{"compound": "Li7Sn", "space_group": "P-1, no. 2", "system": "on the lattice of Li7Al", "method": "r²SCAN", "mean nearest-neighbour distance [Å]": 2.847, "Sn-site bond length averaged over the 12 nearest neighbours [Å]": 2.928}